Calculated properties

When Ga₃AlN₂P₂ (P3m1, #156) (using the Ga₃AlN₂As₂ cell parameters) is calculated with DFT-r2SCAN, the electronic density of states near the Fermi level (within about 0.2 eV) is 0.059 states/eV per atom.
We ran r2SCAN with HSE06 band edges on S vacancy in TbSF (P4/nmm) (in the growth that favours it most) (remark: further charges may be stable) and found that its E_form (EF at midgap) is -0.75 eV.